Simulation summary

h-BN (P63/mmc), B on N's site next to C on N's site | HSE06 (remark: B_N–C_N(+3) may not be converged) | metastable (+2/+3) CTL above the VBM 0.75 eV | metastable (+2/+3) CTL below the CBM 4.81 eV